{"formula": "half-Heusler PbAuDy", "xc": "r2SCAN + SOC", "remark": "The undoped crystal's own electrons and holes change the coefficient by 10 μV/K or more up to 10²⁰ per cm³ at 300 K, up to 10²⁰ at 600 K and up to 10²⁰ at 900 K, and the second set's often at heavier doping and lower temperature too. Those values, of which some even have their sign reversed, hang on the overlap, and on giving electrons and holes the same relaxation time. r2SCAN can close a real gap. In the DFT code and without spin-orbit coupling, HSE06 gives these bands no gap", "undoped conductivity over relaxation time (300 K) [×10¹⁸ per Ω m s]": 9.8, "undoped conductivity over relaxation time (600 K) [×10¹⁸ per Ω m s]": 14, "undoped conductivity over relaxation time (900 K) [×10¹⁸ per Ω m s]": 19}